Calculated properties

At the r²SCAN+rVV10 level, BaMnSn (P4/nmm) shows a unit-cell volume of 183.5 Å³ and a number of formula units Z of 2.

At the r2SCAN level, Ir₃PdPt₂ (P-1, triclinic) shows a unit-cell volume (6 atoms) of 87.86 Å³.

According to PET-OMat-S (machine-learned potential), GaAl2Bi3 (P3m1) has a unit-cell volume (Z = 2) of 404.4 Å³ and a volume per atom of 33.70 Å³.

At the PBE level, Al2Rh (P4/mmm) shows a unit-cell volume (Z = 1) of 51.03 Å³ and a volume per atom of 17.01 Å³.

According to HSE06, C₂InV₅ (Immm, orthorhombic) has a unit-cell volume (Z = 2) of 189.0 Å³.

At the r2SCAN level, Ni2Sn5 (P-3m1) shows a unit-cell volume of 322.8 Å³ and a number of atoms in the cell of 14.

At the HSE06 level, Ba5N2S2 (C2/m) shows a unit-cell volume (18 atoms) of 537.7 Å³.

According to r²SCAN+rVV10, BeCu₂SiTe₄ (I-42m, tetragonal) has a unit-cell volume of 396.3 Å³ and a number of atoms in the cell of 16.

At the PET-OMAD-S (machine-learned potential) level, Ga2Al2N3Sb (C2) shows a unit-cell volume of 228.1 Å³ and a number of atoms in the cell of 16.

At the PBE+D3(BJ) level, CuGaI₄ (P2/m, monoclinic) shows a unit-cell volume of 182.2 Å³ and a number of formula units Z of 1.

According to PET-MAD-S 1.6 (machine-learned potential), Cl₆KNa₂Y (R3, rhombohedral) has a unit-cell volume (hexagonal axes, Z = 3) of 846.5 Å³ and a volume per atom of 28.22 Å³.

According to r2SCAN, Pb₄SSeTe₂ (Fmmm, orthorhombic) has a unit-cell volume of 2012 Å³ and a number of atoms in the cell of 64.

According to PBEsol, BaGeNa₂SSe₃ (Cm, monoclinic) has a unit-cell volume (16 atoms) of 410.7 Å³ and a volume per atom of 25.67 Å³.

According to PBE, AsIn₂P (P3m1, trigonal) has a unit-cell volume of 111.9 Å³ and a number of formula units Z of 1.

According to r2SCAN, C₂TaTi₂ (C2/m, monoclinic) has a unit-cell volume (20 atoms) of 245.0 Å³ and a volume per atom of 12.25 Å³.

At the r²SCAN+rVV10 level, O₇PbTi₃ (P2₁/m, monoclinic) shows a unit-cell volume (22 atoms) of 265.1 Å³ and a volume per atom of 12.05 Å³.

At the PBEsol level, Al₈TaTi₃ (Cm, monoclinic) shows a unit-cell volume (Z = 2) of 374.9 Å³ and a volume per atom of 15.62 Å³.

At the r²SCANh level, B₂Be₁₉C₉ (R3m, rhombohedral) shows a unit-cell volume (hexagonal axes) of 603.0 Å³ and a number of atoms in the cell of 90.

According to r2SCAN, Ag₄BrCl₃ (I-42m, tetragonal) has a unit-cell volume (16 atoms) of 443.0 Å³.

According to PBEsol, CO₃Sr (P2₁/m, monoclinic) has a unit-cell volume (10 atoms) of 132.0 Å³ and a volume per atom of 13.20 Å³.

According to r2SCAN, BaSrAuAs (F-43m) has a unit-cell volume of 476.1 Å³ and a number of formula units Z of 4.

According to PBE, BrCu₃I₂ (Cc, monoclinic) has a unit-cell volume of 637.0 Å³, a number of formula units Z of 4 and a volume per atom of 26.54 Å³.

At the PBEsol level, CrFe₃Te₄ (P-43m, cubic) shows a unit-cell volume (8 atoms) of 180.3 Å³.

According to r2SCAN, Tb7CoI12 (R-3) has a unit-cell volume (hexagonal axes) of 2279 Å³ and a number of formula units Z of 3.

At the PET-OMat-S+D3(BJ) (machine-learned potential) level, As₄S₃Te₃ (Cm, monoclinic) shows a unit-cell volume of 477.9 Å³ and a number of atoms in the cell of 20.

At the PBEsol level, MnS₂Zn (Cm, monoclinic) shows a unit-cell volume of 156.2 Å³, a number of formula units Z of 2 and a volume per atom of 19.53 Å³.

At the optB86b-vdW level, Mg2IrAl3 (P63/mmc) shows a unit-cell volume of 200.8 Å³ and a number of atoms in the cell of 12.

At the LDA level, Hf₂Sb₃Sn (P-4m2, tetragonal) shows a unit-cell volume of 136.8 Å³ and a number of formula units Z of 1.

At the WC level, LiPd₂Sb (Fm-3m, cubic) shows a unit-cell volume (16 atoms) of 253.2 Å³ and a volume per atom of 15.82 Å³.

According to r²SCAN+rVV10, Cd₂Hg (I4/mmm, tetragonal) has a unit-cell volume of 132.5 Å³ and a number of atoms in the cell of 6.

According to r²SCAN+rVV10, Ga3B2As5 (I-4m2) has a unit-cell volume (20 atoms) of 373.6 Å³.

At the r2SCAN level, O₄SiTi (Pnc2, orthorhombic) shows a unit-cell volume (12 atoms) of 106.4 Å³.